With r2SCAN with HSE06 band edges, we obtain for Ti3Au in contact with diamond(110) (remark: this method failed its lab check) an electron barrier of 4.41 eV and a hole barrier of 0.89 eV.
Calculations on a NbGe2(10-10) (P6222) contact to Ge(110) (Fd-3m) with r2SCAN+rVV10 with HSE06 band edges (remark: this method failed a lab check: a barrier's change between two metals on one substrate) yield an electron barrier of 0.780 eV and a hole barrier of -0.109 eV.
With r2SCAN+rVV10 with HSE06 band edges, we obtain for a Zr2Si(101) (I4/mcm) contact to FeAs2(010) (Pnnm) (remark: this method failed a lab check: a barrier's change between two metals on one substrate) an electron barrier of 0.40 eV and a hole barrier of 0.92 eV.
With r2SCAN+rVV10 with HSE06 band edges, we obtain for a TaP(101) (I41md) contact to CuGaO2(11-20) (R-3m) (remark: this method failed a lab check: a barrier's change between two metals on one substrate) an electron barrier of 0.59 eV and a hole barrier of 1.85 eV.
Calculations on a Pd(100) (Fm-3m) contact to Si3N4(10-10) (P63/m) with r2SCAN+rVV10 with HSE06 band edges (remark: this method failed a lab check: a barrier's change between two metals on one substrate) yield an electron barrier of 4.17 eV and a hole barrier of 1.62 eV.
With r2SCAN+rVV10 with HSE06 band edges, we obtain for polar orthorhombic hafnia-type HfO2(210) with a Ru(0001) overlayer an electron barrier of 2.67 eV.
Calculations on VIr in contact with AlGaN2(0001) with r2SCAN with HSE06 band edges (remark: this method failed its lab check) yield an electron barrier of 2.01 eV and a hole barrier of 2.18 eV.
Calculations on a HfN(100) (Fm-3m) contact to SiSe2(110) (Ibam) with r2SCAN+rVV10 with HSE06 band edges (remark: this method failed a lab check: a barrier's change between two metals on one substrate) yield an electron barrier of 0.194 eV and a hole barrier of 2.46 eV.